DFT results

Calculations on GaAlNP (space group Pmm2) with DFT (PBEsol) yield a unit cell volume of 60.28 Å³ and a number of formula units Z of 1.
Calculations on NaRh$_2$GeAs (space group I4mm) with r2SCAN meta-GGA yield a unit-cell volume (10 atoms) of 176.5 Å³.
Calculations on AlInB$_6$N$_4$P$_4$ (space group Pm) with r2SCAN+D3(BJ) yield a unit cell volume of 212.4 Å³, a number of formula units Z of 1 and a volume per atom of 13.27 Å³.
Calculations on yttrium(III) oxide (Y$_2$O$_3$) (space group P$\bar{4}$2$_1$c) with DFT (PBEsol) yield a volume of the unit cell (Z = 4) of 350.8 Å³.
Calculations on InGa$_3$Tl$_4$Se$_8$ (space group P3m1) with MACE-MPA-0+D3(BJ) (machine-learned potential) yield a unit cell volume (16 atoms) of 450.5 Å³.
Calculations on MgCdZn$_4$O$_6$ (space group Cm) with DFT (PBE) yield a cell volume (24 atoms) of 312.0 Å³.
With r2SCAN meta-GGA, we obtain for CaPtSi$_3$ (space group I4mm) a cell volume of 175.8 Å³, a number of atoms in the cell of 10 and a volume per atom of 17.58 Å³.
With r2SCAN+U, we obtain for Sr10Mn7Re8O44 (space group P-3) a volume of the unit cell (69 atoms) of 979.8 Å³.